Computed values

Q: What does r2SCAN+SOC give for p-type transport in zinc silicate-III?
A: The maximum PF/τ at 300 K is 13 ×10¹⁰ W/(m K² s), the maximum PF/τ at 600 K is 25 ×10¹⁰ W/(m K² s) and the maximum PF/τ at 900 K is 29 ×10¹⁰ W/(m K² s).

Q: What does r2SCAN+U give for CuCo2Fe3P6O24 (space group #1)?
A: The formation energy per atom is -1.96 eV/atom.

Q: What does r2SCAN+rVV10 with HSE06 band edges give for As on the Ga site in ordered GaSb0.25As0.75 (space group #215) (remark: further charges may be stable)?
A: The E(+2/+1) - E_VBM is 0.10 eV, the E_CBM - E(+2/+1) is 0.73 eV, the E(+1/0) - E_VBM is 0.44 eV and the donor ionization energy (+1/0) is 0.38 eV.

Q: What does HSE06 give for Mg replacing Cu in chalcopyrite copper indium sulfide?
A: The E(+1/0) - E_VBM is 1.18 eV and the donor ionization energy (+1/0) is 0.01 eV.

Task: estimate the r2SCAN result for GaTi2C MAX phase (T/K = 300).
Answer: cubic anharmonic force as a percentage of the harmonic force at classical thermal displacements 13, % of heat-carrying phonon scattering from 4ph processes 7 and off-diagonal contribution to lattice thermal conductivity in percent 0.00

Q: What does r2SCAN give for SnRhMgSc (space group #216)?
A: The energy above the convex hull is 91 meV atom⁻¹, the cohesive energy (E_coh) is 4.23 eV/atom, the density ρ is 6.81 g cm⁻³ and the formation enthalpy with spin-orbit coupling is -0.617 eV/atom.

Task: estimate the r2SCAN result for ZnFeGe (space group #47).
Answer: NN Fe–Ge separation 2.40 angstrom and NN Fe–Zn separation 2.56 angstrom

Task: estimate the r2SCAN+U shifted to the HSE06 gap result for Ta10CoBa4O30 (space group #44).
Answer: direct absorption edge (α = 1 μm⁻¹) 4.59 eV, theoretical absorption onset energy minus bandgap 0.69 eV, direct absorption edge (α = 10 μm⁻¹) 4.93 eV, optical absorption coefficient for vertical transitions at a wavelength of 589 nm 0.00 per μm and maximum theoretical PV efficiency for a 0.5-micrometer-thick absorber (direct absorption only) 0.0 %

Q: What does r2SCAN give for cubic Ti3Sb?
A: The lowest zone-center optical phonon frequency (negative if imaginary) is 98.83 cm⁻¹.

Q: What does r2SCAN give for BeCa3ON2 (space group #123)?
A: The effective mass of conduction electrons within the a–b plane is 0.47 m_e and the me*[001] is 0.33 m_e.

Q: What does r2SCAN+rVV10 give for CaSrB4C4 (space group #97)?
A: The hole effective mass (harmonic mean over directions) is 0.518 m_e.

Task: estimate the r2SCAN+U result for Ti3O5 (trititanium pentoxide) (space group #13).
Answer: energy above the convex hull 0.0 meV atom⁻¹ and density ρ 4.25 g cm⁻³
In experiments on Ti3O5 (monoclinic, C2/m), the density is 4.24 g/cm³ (X-ray density).